Computed values

Q: What does r2SCAN meta-GGA give for AgCa2SbS4 in Imma (Imma ordering, 46% unlike pairs)?
A: The ΔE relative to the P2/m configuration is -0.245 meV per atom.